r2SCANh run on cubic EuO [Fm-3m] finished: unit cell volume = 131.1 Å³, number of atoms in the cell = 8, volume per atom = 16.39 Å³
r2SCAN run on tetragonal Lu₂Pd₂Sn [P4/mbm] finished: unit cell volume = 207.4 Å³, number of formula units Z = 2
r2SCAN+rVV10 run on orthorhombic PdBr₂F [Immm] finished: cell volume (8 atoms) = 173.1 Å³
r2SCAN run on rhombohedral La₂Si₆O₁₅ [R-3c] finished: conventional cell volume (hexagonal axes) = 1877 Å³, number of formula units Z = 6
r2SCAN run on Pu2O2S [P-3m1] finished: unit cell volume (5 atoms) = 90.20 Å³, volume per atom = 18.04 Å³
SevenNet-l3i5 (machine-learned potential) run on monoclinic CoNi₂Mn [P2/m] finished: volume of the conventional unit cell (Z = 1) = 44.25 Å³
r2SCAN run on Ti3Ga2C2 [R-3m] finished: conventional cell volume (hexagonal axes, Z = 3) = 279.3 Å³, volume per atom = 13.30 Å³
SevenNet-l3i5 (machine-learned potential) run on tetragonal Ba₂SnTiO₆ [P4mm] finished: cell volume (Z = 1) = 140.6 Å³